Simulation summary

| Crystal | Symmetry | Case | Method | Remark | Magnetic moment [μB/atom] |
|---|---|---|---|---|---|
| cobalt chromium selenide (CoCrSe4) | P2/m, No. 10 | - | r2SCAN+rVV10 | - | 0.45 |
| palladium indium fluoride (Pd2InF8) | C2/m, No. 12 | - | r2SCAN+rVV10 | - | 0.00 |
| ErRh2CuB | P4/mmm | - | r2SCAN | 4f moments left out | 0.00 |
| zinc-blende cadmium(II) telluride | F-43m, No. 216 | - | HSE06+D3 | - | 0.00 |
| ZnCo3Fe7GeO16 | Cm | - | r2SCAN+U | - | 0.82 |
| PtKH2Cl8 | P-1, No. 2 | - | r2SCAN+rVV10 | - | 0.00 |
| intermetallic LaPd2Ga | Pnma, No. 62 | - | r2SCAN | - | 0.00 |
| intermetallic Fe14CoNi | I4/mmm, No. 139 | -1% biaxial strain in the (001) plane | r2SCAN | - | 2.43 |